Computed values

| Crystal | Space group | Case | Functional | Result |
|---|---|---|---|---|
| KLiCrO4 | I-4 | W substituting for Cr, 1 in 4 | MS0 | computed width of the largest electronic gap close to EF 3.422 eV; computed E_LUMO − E_HOMO 3.422 eV |
| TaSn₃S₆Se₂ | Pm | atomically thin sheet, 2 ML | HISS | computed band gap 0.00 eV |
| Rh2IrIn4 | R-3m | - | r2SCAN meta-GGA | DOS at the Fermi level 0.47 per eV per atom |
| FePtO₄ | I4₁md | - | r2SCAN+U | magnetization 0.18 T; DOS spin polarization at EF -84 % |